When SbSe2 in No. 36 is calculated with r2SCAN+rVV10, the cell volume (Z = 8) is 662.2 Å³ and the volume per atom is 27.59 Å³.
We ran DFT (r2SCAN) on Pt3Zn3Sn4 in No. 229 and found that its unit cell volume is 790.8 Å³ and its number of formula units Z is 4.
We ran DFT (PBEsol) on thortveitite-type yttrium pyrosilicate and found that its volume of the unit cell (22 atoms) is 285.1 Å³.
We ran AM05 on ZrSi3O8 in P3m1 and found that its volume of the unit cell (12 atoms) is 242.9 Å³.
We ran PET-OMat-S (machine-learned potential) on zinc blende gallium bismuthide in No. 216 and found that its conventional cell volume (Z = 4) is 271.1 Å³.
We ran DFT (r2SCAN) on Sn3Ge12C in No. 156 and found that its conventional cell volume is 379.9 Å³ and its number of atoms in the cell is 16.
When Li2TaVSe6 in No. 146 is calculated with PET-OMAD-S (machine-learned potential), the unit cell volume (hexagonal axes) is 609.3 Å³ and the number of formula units Z is 3.
We ran SevenNet-l3i5+D3(BJ) (machine-learned potential) on Ca2MgO3 in No. 71 and found that its unit-cell volume (Z = 2) is 147.8 Å³.
When Ni10Ge2BTe3 in No. 38 is calculated with DFT (r2SCAN), the unit-cell volume is 519.4 Å³ and the number of formula units Z is 2.
We ran DFT (r2SCAN) on ScWN in No. 129 and found that its conventional cell volume (Z = 2) is 79.62 Å³.
We ran PET-OMat-S (machine-learned potential) on Hg5S3Se2 in Cm and found that its conventional cell volume is 569.2 Å³ and its number of atoms in the cell is 20.
We ran Tersoff (force field) on Si7Ge in R3 and found that its unit-cell volume (hexagonal axes) is 446.0 Å³, its number of formula units Z is 3 and its volume per atom is 18.58 Å³.
We ran r2SCAN+U on CaNiSbO(PO4)2 in No. 62 and found that its volume of the unit cell is 690.5 Å³ and its number of formula units Z is 4.
We ran r2SCAN+rVV10 on MgZrN2 in No. 141 and found that its cell volume V (Z = 4) is 181.9 Å³.
We ran DFT (PBE) on CoNiGeSi in No. 6 and found that its unit cell volume (16 atoms) is 205.4 Å³ and its volume per atom is 12.84 Å³.
We ran DFT (r2SCAN) on TaW2Mo8 in C2/m and found that its volume of the conventional unit cell is 349.1 Å³ and its number of formula units Z is 2.